We ran DFT-r2SCAN on MnAlF7 (Imma, #74) and found that its max. atomic moment is 2.32 μB, its magnetization is 0.00 T and its energy of the lowest non-ferromagnetic order relative to the ferromagnetic state is -1 meV per magnetic atom.